First-principles data

ordered Hf0.875Zr0.125O2 (P-1, No. 2), T = 600 K by DFT-r2SCAN -> percentage ratio of third-order to harmonic forces under classical thermal sampling 17, percentage contribution of four-phonon processes to the scattering of heat-carrying phonons 6
V2Ba3Se8 (R-3m, No. 166), n-type carriers by HSE06+SOC -> thermopower S with 1e+18 carriers/cm³ at 900 K -758 uV/K, thermopower S with 1e+19 carriers/cm³ at 900 K -575 uV/K, thermopower S with 1e+20 carriers/cm³ at 900 K -376 uV/K, thermopower S with 1e+21 carriers/cm³ at 900 K -178 uV/K
ZnNi2La2 (Immm, No. 71), neutral vacancy on the lanthanum sublattice, cell size N_atoms = 30 by DFT-r2SCAN -> mean outward relaxation of the nearest neighbours around the defect -0.026 Å, maximum host-atom displacement 0.507 Å
PtSn2Te6 (P-3m1, No. 164), ε_biax = -3.6% in the (10-10) plane by r2SCAN+rVV10 -> volume 28.4 Å^3/atom
Fe12SiB5 (I422, No. 97) by DFT-r2SCAN -> enthalpy of formation -0.21 eV per atom
C8H2O3Br2 (P-1, No. 2) by r2SCAN+rVV10 -> elastic tensor component C24 1.4 GPa, elastic tensor component C25 -0.9 GPa, elastic tensor component C26 2.7 GPa, elastic tensor component C34 -2.2 GPa, elastic tensor component C35 7.8 GPa, elastic tensor component C36 -7.5 GPa
InCuAgHf (F-43m, No. 216), (110) surface plane, film 6.9 angstroms in thickness by DFT-r2SCAN -> calculated band gap 0.00 eV
Ni3Fe (Pmmn, No. 59) by DFT-r2SCAN -> iron electric field gradient (V_zz) -1.42 ×10²¹ V/m², EFG asymmetry parameter η at the Fe site 0.32
SiS4O14 (P21/c) by DFT-r2SCAN -> volume 16.6 Å^3/atom
grossite (Al4CaO7), (20-1) surface plane, outermost layer Al, subsurface 2 O by DFT-r2SCAN -> filled surface-state position with respect to the VB maximum 1.25 eV, offset of the empty surface band minimum below the bulk CBM 0.12 eV, isotropic surface stress f (tensile positive) 0.8 N/m
Ti6Sc5Mg7S24 (P-3m1, No. 164), double counting: fixed, bands: r2scan, kelvin: 300 by r2SCAN+DMFT at 300 K with a fixed double counting -> percentage of magnetic-ion-derived states at the poorer edge of the DMFT gap E_g, reported as 0 if E_g is zero or set by a wide band 0.00 %
RbGeIBr2 (P2_1/m, No. 11) by r2SCAN+rVV10 -> hole effective mass at 13° from the a axis 3.0 m0, effective mass of holes in the b direction 4.2 m0, effective mass of holes at 13° to the ab-plane normal 9.4 m0